DFT results

[r2SCAN] DyCoC (dysprosium cobalt carbide) (space group P4₂/mmc): single-crystal elastic constant C11 = 343 GPa, single-crystal elastic constant C12 = 42.0 GPa, single-crystal elastic constant C13 = 69.7 GPa, single-crystal elastic constant C33 = 219 GPa, single-crystal elastic constant C44 = 51.4 GPa, single-crystal elastic constant C66 = 36.7 GPa
[r2SCAN+rVV10] YCu₂Sb₂O₄Se₂ (space group I4/mmm): single-crystal elastic constant C11 = 166 GPa, single-crystal elastic constant C12 = 84.9 GPa, single-crystal elastic constant C13 = 35.6 GPa, single-crystal elastic constant C33 = 99.8 GPa, single-crystal elastic constant C44 = 37.6 GPa, single-crystal elastic constant C66 = 81.0 GPa
[r2SCAN] Ca2Ru7O18 (space group P-1): single-crystal elastic constant C11 = 230 GPa, single-crystal elastic constant C12 = 79.3 GPa, single-crystal elastic constant C13 = 88.8 GPa, single-crystal elastic constant C22 = 233 GPa, single-crystal elastic constant C23 = 90.8 GPa, single-crystal elastic constant C33 = 183 GPa
[r2SCAN] WMn₃B₄ (tungsten manganese boride) (space group Pm): single-crystal elastic constant C44 = 226 GPa, single-crystal elastic constant C55 = 169 GPa, single-crystal elastic constant C66 = 210 GPa, single-crystal elastic constant C15 = -9.7 GPa, single-crystal elastic constant C25 = 1.3 GPa, single-crystal elastic constant C35 = -16.2 GPa
[r2SCAN+rVV10] CuTa2F12 (space group P-1): single-crystal elastic constant C44 = 15.8 GPa, single-crystal elastic constant C55 = 21.3 GPa, single-crystal elastic constant C66 = 13.6 GPa, single-crystal elastic constant C14 = -1.4 GPa, single-crystal elastic constant C15 = -0.5 GPa, single-crystal elastic constant C16 = -1.6 GPa
[r2SCAN] AuCr₂Se₄ (gold chromium selenide) (space group Fd-3m): single-crystal elastic constant C11 = 97.7 GPa, single-crystal elastic constant C12 = 70.7 GPa, single-crystal elastic constant C44 = 22.9 GPa
[r2SCAN] Fe3Rh2Pd3 (space group Pmmm): single-crystal elastic constant C44 = 105 GPa, single-crystal elastic constant C55 = 117 GPa, single-crystal elastic constant C66 = 86.2 GPa
[r2SCAN+rVV10] Ag2GeTe3 (space group Cmc21): single-crystal elastic constant C11 = 65.1 GPa, single-crystal elastic constant C12 = 38.4 GPa, single-crystal elastic constant C13 = 33.0 GPa, single-crystal elastic constant C22 = 65.7 GPa, single-crystal elastic constant C23 = 32.5 GPa, single-crystal elastic constant C33 = 76.9 GPa
[r2SCAN] Sc₃Pd₄Ge₂Si₂ (space group Immm): single-crystal elastic constant C11 = 219 GPa, single-crystal elastic constant C12 = 91.1 GPa, single-crystal elastic constant C13 = 93.6 GPa, single-crystal elastic constant C22 = 269 GPa, single-crystal elastic constant C23 = 82.3 GPa, single-crystal elastic constant C33 = 249 GPa
[r2SCAN] Sr2CaZn6 (space group P6/mmm): single-crystal elastic constant C11 = 71.8 GPa, single-crystal elastic constant C12 = 41.7 GPa, single-crystal elastic constant C13 = 30.4 GPa, single-crystal elastic constant C33 = 39.9 GPa, single-crystal elastic constant C44 = 20.8 GPa
[r2SCAN] Ni3Pt2 (space group P-1): single-crystal elastic constant C11 = 360 GPa, single-crystal elastic constant C12 = 158 GPa, single-crystal elastic constant C13 = 157 GPa, single-crystal elastic constant C22 = 336 GPa, single-crystal elastic constant C23 = 171 GPa, single-crystal elastic constant C33 = 315 GPa
[r2SCAN] Zn₂Sn₃O₈ (zinc tin oxide) (space group C2/m) (remark: elastically unstable): single-crystal elastic constant C44 = 56.1 GPa, single-crystal elastic constant C55 = 60.7 GPa, single-crystal elastic constant C66 = -16.5 GPa, single-crystal elastic constant C15 = 17.7 GPa, single-crystal elastic constant C25 = -8.5 GPa, single-crystal elastic constant C35 = -23.1 GPa
[r2SCAN] Mo₅As₄ (molybdenum arsenide) (space group I4/m): single-crystal elastic constant C16 = 29.8 GPa
[r2SCAN] SrNbO₃ (strontium niobium oxide) (space group P4/mbm): single-crystal elastic constant C11 = 266 GPa, single-crystal elastic constant C12 = 123 GPa, single-crystal elastic constant C13 = 120 GPa, single-crystal elastic constant C33 = 370 GPa, single-crystal elastic constant C44 = 72.7 GPa, single-crystal elastic constant C66 = 138 GPa
[r2SCAN] CaSc₂Se₃ (calcium scandium selenide) (space group Immm): single-crystal elastic constant C44 = 31.2 GPa, single-crystal elastic constant C55 = 78.4 GPa, single-crystal elastic constant C66 = 32.6 GPa
[r2SCAN] Hf₂ON₂ (space group P1): single-crystal elastic constant C24 = -0.6 GPa, single-crystal elastic constant C25 = 1.5 GPa, single-crystal elastic constant C26 = -7.3 GPa, single-crystal elastic constant C34 = -1.0 GPa, single-crystal elastic constant C35 = -0.4 GPa, single-crystal elastic constant C36 = 4.5 GPa
[r2SCAN] Ba-Ga-Al compound BaGaAl (space group P-6m2): single-crystal elastic constant C11 = 89.1 GPa, single-crystal elastic constant C12 = 25.9 GPa, single-crystal elastic constant C13 = 18.1 GPa, single-crystal elastic constant C33 = 64.4 GPa, single-crystal elastic constant C44 = 25.1 GPa
[r2SCAN+rVV10] Ag₃Bi₃TiSe₈ (silver bismuth titanium selenide) (space group R-3m): single-crystal elastic constant C11 = 104 GPa, single-crystal elastic constant C12 = 39.6 GPa, single-crystal elastic constant C13 = 42.8 GPa, single-crystal elastic constant C33 = 70.1 GPa, single-crystal elastic constant C44 = 17.9 GPa, single-crystal elastic constant C14 = -7.3 GPa
[r2SCAN+rVV10 and r2SCAN] Na₃Sr₃GaP₄ (sodium strontium gallium phosphide) (space group P6₃mc): single-crystal elastic constant C11 = 75.8 GPa, single-crystal elastic constant C12 = 26.6 GPa, single-crystal elastic constant C13 = 21.8 GPa, single-crystal elastic constant C33 = 85.3 GPa, single-crystal elastic constant C44 = 26.7 GPa
[r2SCAN+rVV10] Sb3AsS6 (space group Pmc21): single-crystal elastic constant C44 = 14.7 GPa, single-crystal elastic constant C55 = 10.2 GPa, single-crystal elastic constant C66 = 31.1 GPa
[r2SCAN+U] Fe2TiO4 (space group C2/c): single-crystal elastic constant C46 = -16.1 GPa
[r2SCAN+rVV10] Sn3As2S6 (space group P-3): single-crystal elastic constant C15 = -0.8 GPa
[r2SCAN] Ta-Nb-Sn compound TaNbSn (space group I4mm): single-crystal elastic constant C11 = 254 GPa, single-crystal elastic constant C12 = 134 GPa, single-crystal elastic constant C13 = 112 GPa, single-crystal elastic constant C33 = 308 GPa, single-crystal elastic constant C44 = 94.7 GPa, single-crystal elastic constant C66 = 110 GPa
[r2SCAN+rVV10] NbVW₂S₈ (niobium vanadium tungsten sulfide) (space group Pmm2): single-crystal elastic constant C44 = 11.2 GPa, single-crystal elastic constant C55 = 79.6 GPa, single-crystal elastic constant C66 = 11.3 GPa
[r2SCAN] LiNbO3-type zinc metastannate: single-crystal elastic constant C11 = 335 GPa, single-crystal elastic constant C12 = 157 GPa, single-crystal elastic constant C13 = 129 GPa, single-crystal elastic constant C33 = 272 GPa, single-crystal elastic constant C44 = 78.7 GPa, single-crystal elastic constant C14 = 0.9 GPa
[r2SCAN] YNi₂GaSi (yttrium nickel gallium silicide) (space group P4/nmm): single-crystal elastic constant C11 = 213 GPa, single-crystal elastic constant C12 = 78.3 GPa, single-crystal elastic constant C13 = 117 GPa, single-crystal elastic constant C33 = 188 GPa, single-crystal elastic constant C44 = 72.7 GPa, single-crystal elastic constant C66 = 47.9 GPa
[r2SCAN] Ti-Co-Zn compound Ti₂Co₂Zn (space group P4/mbm): single-crystal elastic constant C11 = 217 GPa, single-crystal elastic constant C12 = 124 GPa, single-crystal elastic constant C13 = 98.8 GPa, single-crystal elastic constant C33 = 206 GPa, single-crystal elastic constant C44 = 52.9 GPa, single-crystal elastic constant C66 = 72.3 GPa
[r2SCAN] La-Ir-Zn compound La₂IrZn (space group Amm2): single-crystal elastic constant C11 = 80.3 GPa, single-crystal elastic constant C12 = 49.3 GPa, single-crystal elastic constant C13 = 37.4 GPa, single-crystal elastic constant C22 = 90.9 GPa, single-crystal elastic constant C23 = 47.9 GPa, single-crystal elastic constant C33 = 57.9 GPa
[r2SCAN] Sr-Mg-Pt-Ga compound SrMgPt₂Ga (space group I-4m2): single-crystal elastic constant C11 = 117 GPa, single-crystal elastic constant C12 = 63.4 GPa, single-crystal elastic constant C13 = 81.2 GPa, single-crystal elastic constant C33 = 139 GPa, single-crystal elastic constant C44 = 31.8 GPa, single-crystal elastic constant C66 = 29.3 GPa
[r2SCAN+rVV10] SbTe (space group Imm2): single-crystal elastic constant C44 = 2.8 GPa, single-crystal elastic constant C55 = 43.4 GPa, single-crystal elastic constant C66 = 3.0 GPa
[r2SCAN] Zr2NiP (space group P21/m): single-crystal elastic constant C46 = 6.6 GPa
[r2SCAN] Ni5Pd (space group Cmmm): single-crystal elastic constant C11 = 291 GPa, single-crystal elastic constant C12 = 169 GPa, single-crystal elastic constant C13 = 171 GPa, single-crystal elastic constant C22 = 286 GPa, single-crystal elastic constant C23 = 167 GPa, single-crystal elastic constant C33 = 290 GPa